Computed values

crystal	symmetry	method	net moment [μB/atom]
Ba2BiOsO6	R-3	DFT (r2SCAN)	0.0